Calculated properties

formula & space group & system & measured & method & remark & result \\
\hline
MgFe₃Rh₄ intermetallic & Pmmm & - & - & DFT (r2SCAN) & - & energy of formation -0.34 eV per atom \\
Mg₂ZnTeO₆ & R3 & - & - & DFT (r2SCAN) & signs depend on the cell's orientation & ions' part of the Pockels coefficient (r33) 3.06 pm/V; ions' part of the Pockels coefficient (r13) 0.73 pm/V; ions' part of the Pockels coefficient (r11) -0.28 pm/V; ions' part of the Pockels coefficient (r51) 0.38 pm/V; ions' part of the Pockels coefficient (r41) 0.31 pm/V; ions' part of the Pockels coefficient (r22) 0.14 pm/V \\
SrPdH₆ (strontium palladium hydride) & R3̄m & - & - & WC & - & hole mass (harmonic mean over directions) 0.377 m_e \\
Hf₂FeCo intermetallic & P4/mmm & - & - & r2SCAN+SOC & - & orbital moments (spins along c, Fe) 0.019 μB; orbital moments (spins along c, Co) 0.059 μB; orbital moments (spins along a, Fe) 0.019 μB; orbital moments (spins along a, Co) 0.060 μB \\
GdVO4 & I41/amd & at 600 K & - & DFT (r2SCAN) & - & median free path (heat carriers) 17 nm; median speed (heat carriers) 3.1 km/s; median lifetime (heat carriers) 5.0 ps \\
silicon (Si) & Ia3̄ & -1.5% uniaxial strain along [110] & Si (Si-III (gamma), cubic, Ia-3): density = 2.559 g/cm³ (metastable, after pressure release) & DFT (r2SCAN) & - & density 2.564 g/cm³; mean distance to the nearest neighbour 2.316 Å; shortest distance from Si to its first shell of neighbours 2.315 Å; longest distance from Si to its first shell of neighbours 2.392 Å; mean transverse strain 0.281 % \\
Ba₁₁Cd₈Bi₁₄ intermetallic & C2/m & - & - & r2SCAN+rVV10 & - & energy of formation -0.83 eV per atom \\
zinc-blende cadmium telluride & - & complex of Cd-site Na and Cd-site Na & - & DFT (r2SCAN) & - & binding energy (positive if they attract) (Na_Cd(-1) + Na_Cd(-1) → Na_Cd–Na_Cd(-2)) -0.32 eV \\